DFT results

According to r²SCAN, Y4CNSe2 [P2/m] has a mean net atomic charge of Y from Bader analysis of 1.82 e, a mean net atomic charge of C from Bader analysis of -2.35 e, a mean net atomic charge of N from Bader analysis of -2.03 e and a mean net atomic charge of Se from Bader analysis of -1.45 e.